Calculated properties

LiBeP (P63/mmc)
functional: MACE-MPA-0 (machine-learned potential)
volume of the conventional unit cell: 87.65 Å³
number of formula units Z: 2
volume per atom: 14.61 Å³